Computed values

Cd4MnTe4Se (space group I-4) / r²SCAN+rVV10 / shear modulus μ 13 GPa / E-modulus 37 GPa
C15 CaNi2 (space group Fd-3m) / r²SCAN / shear modulus μ 45 GPa / E-modulus 117 GPa
Bi3CuS5 (bismuth copper sulfide) (space group C2/m) / r²SCAN / shear modulus μ 16.3 GPa / E-modulus 43.0 GPa / Poisson's ratio (μ) 0.32 / calculated density 6.47 g/cc / B 35.5 GPa / universal anisotropy 2.3
NaV3(SO4)2(OH)6 (space group R-3m) / r²SCAN+U / shear modulus μ 39 GPa / E-modulus 97 GPa
V2CuAl intermetallic (space group P21/m) / r²SCAN / shear modulus μ 60.2 GPa / E-modulus 161 GPa / Poisson's ratio (μ) 0.33 / calculated density 6.06 g/cc / B 159 GPa / universal anisotropy 5.0
Sr3CaO4 (space group Cmmm) / r²SCAN / shear modulus μ 63.3 GPa / E-modulus 156 GPa / Poisson's ratio (μ) 0.23 / calculated density 4.66 g/cc / B 98.1 GPa / universal anisotropy 0.03
Rh3Pt4 intermetallic (space group Immm) / r²SCAN / shear modulus μ 99.7 GPa / E-modulus 262 GPa / Poisson's ratio (μ) 0.31 / calculated density 17.6 g/cc / B 232 GPa / universal anisotropy 0.42
Mn3RhIr12 intermetallic (space group P4/mmm) / r²SCAN / shear modulus μ 181 GPa / E-modulus 452 GPa / Poisson's ratio (μ) 0.25 / calculated density 19.1 g/cc / B 301 GPa / universal anisotropy 0.36
Ag3BiS3 (silver bismuth sulfide) (space group R3c) / r²SCAN / shear modulus μ 10.0 GPa / E-modulus 27.2 GPa / Poisson's ratio (μ) 0.36 / calculated density 6.54 g/cc / B 30.6 GPa / universal anisotropy 0.49
GaSiTe (space group P-3m1) / r²SCAN+D4 / shear modulus μ 23 GPa / E-modulus 56 GPa
Li5VP3 (lithium vanadium phosphide) (space group Imm2) / r²SCAN / shear modulus μ 36 GPa / E-modulus 87 GPa
MnTaS4 (manganese tantalum sulfide) (space group P2/m) / r²SCAN+rVV10 / shear modulus μ 23.3 GPa / E-modulus 57.8 GPa / Poisson's ratio (μ) 0.24 / calculated density 5.13 g/cc / B 31.3 GPa / universal anisotropy 3.3
Rh3Zn8 intermetallic (space group C2/m) / r²SCAN / shear modulus μ 44.3 GPa / E-modulus 121 GPa / Poisson's ratio (μ) 0.37 / calculated density 9.29 g/cc / B 150 GPa / universal anisotropy 3.5
type-IV clathrate Si (space group P6/mmm) / r²SCAN / shear modulus μ 49.3 GPa / E-modulus 122 GPa / Poisson's ratio (μ) 0.24 / calculated density 2.01 g/cc / B 78.7 GPa / universal anisotropy 0.01; vs experimental value: Si (Fd-3m): shear modulus 65 GPa (single crystal, approximate), Young's modulus 161 GPa (polycrystal, approximate value), bulk modulus 98.8 GPa (300 K); Si (amorphous): density 2.3 g/cm³ (298 K); Si (phase not stated): Poisson's ratio 0.22 (isotropic average)
Mg8Pd2Si (space group C2/m) / r²SCAN / shear modulus μ 26.2 GPa / E-modulus 68.2 GPa / Poisson's ratio (μ) 0.30 / calculated density 3.43 g/cc / B 54.9 GPa / universal anisotropy 1.0
Mg7Sn intermetallic (space group P-6m2) / r²SCAN / shear modulus μ 17 GPa / E-modulus 46 GPa